HgCd₃S₃Se [P3m1] by DFT-PBEsol → unit cell volume 205.6 Å³, number of formula units Z 1, volume per atom 25.70 Å³
Cs₄TlF₅ [I4] by DFT-r2SCAN → volume of the unit cell 520.6 Å³, number of atoms in the cell 20, volume per atom 26.03 Å³